Calculated properties

compound & symmetry & method & result \\
\hline
copper monoselenide (CuSe) & C2/m & rVV10 & volume of the unit cell 153.2 Å³; number of formula units Z 4 \\
Ca2Pt3Au3Al4 & Cmmm & DFT-r2SCAN & volume of the conventional unit cell (Z = 2) 443.0 Å³ \\
SbB2O4F & P3_2 & DFT-r2SCAN & cell volume 253.4 Å³; number of formula units Z 3 \\
orthorhombic tridymite (silicon dioxide) & C222_1 & non-SCC DFTB (tight binding) & unit cell volume 333.7 Å³; number of formula units Z 8 \\
Hf3Rh2CuGaAl2 & Amm2 & PET-OMAD-S (machine-learned potential) & volume of the unit cell 292.2 Å³; number of atoms in the cell 18 \\
La3Pd12Sn & P4/mmm & DFT-r2SCAN & unit-cell volume 286.7 Å³; number of formula units Z 1 \\
CaIn2Sb & P4/mmm & r2SCAN+rVV10 & cell volume V 105.7 Å³; number of atoms in the cell 4 \\
palladium diarsenide (PdAs2) & C2/c & MACE-MPA-0 (machine-learned potential) & cell volume 244.8 Å³; number of formula units Z 4; volume per atom 20.40 Å³ \\